Computed values

Compound, Symmetry, Method, Enthalpy of mixing ΔH_mix from the P4/mmm end members MoMn₂Pt and WMn₂Pt [meV/atom], ν_VRH, Longitudinal wave speed c_L in a polycrystal [km/s], Shear sound speed (polycrystalline) [km/s], Elastic-constant Debye temperature T_D [K]
intermetallic Mo₂WMn₆Pt₃, C2/m, GGA-PBEsol, -0.023, 0.269, 5.830, 3.279, 463.4